DFT results

With MACE-MPA-0 (machine-learned potential), we obtain for MgHfGa2 (P4/mmm) a lowest ω_opt(Γ) (< 0 if imaginary) of 109.1 cm⁻¹. Calculations on amorphous Al0.76Hf0.15Si0.09O1.62 with r2SCAN+rVV10 (remark: a learned potential made the glass; this method failed its lab check; its conductivities tend to be low) yield an Allen–Feldman κ at 100 K of 0.428 W m-1 K-1, an Allen–Feldman κ at 150 K of 0.679 W m-1 K-1, an Allen–Feldman κ at 200 K of 0.879 W m-1 K-1, an Allen–Feldman κ at 250 K of 1.03 W m-1 K-1, an Allen–Feldman κ at 400 K of 1.29 W m-1 K-1 and an Allen–Feldman κ at 500 K of 1.37 W m-1 K-1. Calculations on Tl2ThTe3 (C2/m) with r2SCAN+rVV10 yield a formation enthalpy of -0.93 eV per atom. With r2SCAN, we obtain for the (100) surface of cubic magnesium cobalt sulfide (MgCo2S4) (No. 227) (terminated by a half-occupied layer of Mg, with 2 S beneath) an average surface energy of the two slab faces of 0.87 J/m^2, an E − E_VBM of occupied surface states of 0.72 eV and a mean tensile surface stress τ (in-plane average) of 0.2 N/m. With PBEsol, we obtain for the point defect Fe_Al[0] in tetragonal intermetallic Fe2ZnAl (No. 139) (relative to the pure elements, supercell of 36 atoms) an E_f of 0.72 eV. With r2SCAN+rVV10 and r2SCAN, we obtain for trigonal SnGe2Se3 (No. 156) an elastic stiffness constant C11 of 98.2 GPa, an elastic stiffness constant C12 of 24.7 GPa, an elastic stiffness constant C13 of 26.7 GPa, an elastic stiffness constant C33 of 35.6 GPa, an elastic stiffness constant C44 of 32.4 GPa and an elastic stiffness constant C14 of 22.3 GPa. Calculations on the dilute point defect O_N in tetragonal calcium gallium nitride CaGaN (No. 129) with r2SCAN yield a dissolution energy at saturation of 0.45 eV and a relaxation volume ΔV_rel of -3.1 Å³ per solute atom. With r2SCAN, we obtain for tetragonal intermetallic Ba2ScPt4Ga3 (No. 115) a formation enthalpy of -0.92 eV per atom. Calculations on full-Heusler Co2MnAl with r2SCAN (remark: without LO-TO splitting) yield a top zone-centre optical mode of 357 cm⁻¹. Calculations on orthorhombic nickel rhodium oxide NiRhO4 (No. 65) with r2SCAN+U yield a width of the energy range where the principal components of Re ε differ in sign of 0.00 eV and a ⟨ε_2^inter⟩ (800–2500 nm) of 21. With HSE06, we obtain for hexagonal intermetallic Nb6FeBi2 (No. 189) a cell volume per atom of 18.6 A^3/atom. With r2SCAN, we obtain for hexagonal intermetallic ZrNb2 (No. 194) a shear modulus G of 30.4 GPa, a Young's modulus E of 85.3 GPa, a Poisson's ratio σ of 0.40, a density ρ of 7.65 g/cm3, a bulk modulus of 145 GPa and a universal anisotropy of 0.11.